First-principles data

α-Ga$_2$O$_3$(0001) contacted by Ni$_2$In$_3$
functional: r2SCAN with HSE06 band edges
remark: this method failed its lab check
φ$_{Bn}$: 1.45 eV
φ$_{Bp}$: 3.17 eV